Computed values

| compound | symmetry | method | energy relative to the composition-weighted average of ZnInGaTe₄ and ZnInGaS₄ in their I4̄ forms [meV/atom] |
|---|---|---|---|
| ZnInGaTe2S2 | P1 | r2SCAN+D3(BJ) | 24.88 |